Calculated properties

crystal & theory & remark & vibrational entropy at 300 K [k_B per atom] & zero-point energy [meV/atom] \\
\hline
amorphous As35Sb12Te53 & r2SCAN+rVV10 & a learned potential made the glass & 5.65 & 20.3 \\
amorphous W$_{54}$Pt$_{24}$Co$_{17}$B$_{5}$ alloy & DFT-r2SCAN & a learned potential made the glass; some cells are partly ordered & 4.41 & 29.8 \\
amorphous Mo$_{54}$Fe$_{40}$P$_{6}$ alloy & DFT-r2SCAN & a learned potential made the glass; some cells are partly ordered & 3.82 & 33.8 \\
amorphous 88.3SiO$_{2}$·8.4P$_{2}$O$_{5}$·3.4Al$_{2}$O$_{3}$ & r2SCAN+rVV10 & a learned potential made the glass; the cells have voids & 1.68 & 105 \\
amorphous Zr$_{77}$Ni$_{9}$Ta$_{6}$P$_{8}$ alloy & DFT-r2SCAN & a learned potential made the glass & 4.47 & 27.3 \\
a-Ti$_{55}$Zr$_{14}$Y$_{12}$N$_{19}$ & DFT-r2SCAN & a learned potential made the glass; some cells are partly ordered & 3.34 & 45.1 \\
amorphous La39Si36Al25 oxide & r2SCAN+rVV10 & a learned potential made the glass & 2.24 & 81.3 \\
amorphous 69.5Ta$_{2}$O$_{5}$·30.5TiO$_{2}$ & r2SCAN+rVV10 & a learned potential made the glass & 2.39 & 72.4 \\
amorphous 39Al$_{2}$O$_{3}$·30.5La$_{2}$O$_{3}$·30.5HfO$_{2}$ & r2SCAN+rVV10 & a learned potential made the glass & 2.35 & 71.6 \\
amorphous 56SiO$_{2}$·27.5TiO$_{2}$·9.9La$_{2}$O$_{3}$·6.6ZrO$_{2}$ & r2SCAN+rVV10 & a learned potential made the glass & 2.04 & 86.5 \\
amorphous 6.6La$_{2}$O$_{3}$-3.5Nb$_{2}$O$_{5}$-19.4B$_{2}$O$_{3}$-8.1SiO$_{2}$-62.4MgO (mol%) & r2SCAN+rVV10 & a learned potential made the glass & 1.94 & 90.9 \\
amorphous 78SiO$_{2}$·16.5Na$_{2}$O·5.5P$_{2}$O$_{5}$ & r2SCAN+rVV10 & a learned potential made the glass & 2.00 & 95.6 \\
amorphous 23.9La$_{2}$O$_{3}$·21Ta$_{2}$O$_{5}$·29TiO$_{2}$·26.1GeO$_{2}$ & r2SCAN+rVV10 & a learned potential made the glass & 2.54 & 68.0 \\
amorphous Al40Si30Y30 oxide & r2SCAN+rVV10 & a learned potential made the glass & 1.90 & 86.8 \\
amorphous 82.4ZrO$_{2}$·17.6Al$_{2}$O$_{3}$ & r2SCAN+rVV10 & a learned potential made the glass & 2.04 & 74.4 \\
a-Ga$_{22}$Ge$_{15}$Se$_{63}$ & r2SCAN+rVV10 & a learned potential made the glass & 4.65 & 28.5 \\
amorphous Sn57Zn43 oxide & r2SCAN+rVV10 & a learned potential made the glass & 2.51 & 64.9 \\
amorphous Ni64Zr19Ti17 & DFT-r2SCAN & a learned potential made the glass; some cells are partly ordered & 3.91 & 32.7 \\
amorphous Hf52Nb23Al14La11 oxide & r2SCAN+rVV10 & a learned potential made the glass & 2.37 & 70.0 \\
amorphous 63.6HfO$_{2}$·33.8ZrO$_{2}$·2.6La$_{2}$O$_{3}$ & r2SCAN+rVV10 & a learned potential made the glass & 2.42 & 66.9 \\
a-SiO$_{1.286}$N$_{0.476}$ & r2SCAN+rVV10 & a learned potential made the glass & 1.48 & 107 \\
amorphous 55Ta$_{2}$O$_{5}$·35.7TiO$_{2}$·9.3BaO & r2SCAN+rVV10 & a learned potential made the glass & 2.45 & 71.3 \\
a-Si$_{90}$C$_{10}$ (at.%, ρ = 2.368 g/cm³) & r2SCAN+rVV10 & a learned potential made the glass & 2.26 & 65.6 \\
amorphous 24.2In$_{2}$O$_{3}$·48.4SnO$_{2}$·27.3ZnO & r2SCAN+rVV10 & a learned potential made the glass & 2.56 & 63.5 \\
amorphous Sn74In19Si7 oxide & r2SCAN+rVV10 & a learned potential made the glass & 2.36 & 70.2 \\
amorphous 61.3Al$_{2}$O$_{3}$·38.7HfO$_{2}$ & r2SCAN+rVV10 & a learned potential made the glass & 1.79 & 84.9 \\
amorphous 39.7HfO$_{2}$·32.1SiO$_{2}$·14.1Al$_{2}$O$_{3}$·14.1Y$_{2}$O$_{3}$ & r2SCAN+rVV10 & a learned potential made the glass & 2.10 & 80.5 \\
amorphous Cu50Nb12.5Ni12.5Ti12.5Zr12.5 & DFT-r2SCAN & a learned potential made the glass & 4.10 & 30.7 \\
amorphous 43.9Ga$_{2}$O$_{3}$·41.7SnO$_{2}$·14.4HfO$_{2}$ & r2SCAN+rVV10 & a learned potential made the glass & 2.30 & 70.2 \\
a-Si$_{76}$N$_{24}$ (ρ = 2.615 g/cm³) & r2SCAN+rVV10 & a learned potential made the glass & 1.95 & 79.2 \\
amorphous 72.1ZnO·9.3Ga$_{2}$O$_{3}$·18.6GeO$_{2}$ & r2SCAN+rVV10 & a learned potential made the glass & 2.62 & 64.6 \\
a-Ge$_{27}$Sb$_{33}$Te$_{40}$ & r2SCAN+rVV10 & a learned potential made the glass & 5.60 & 20.1 \\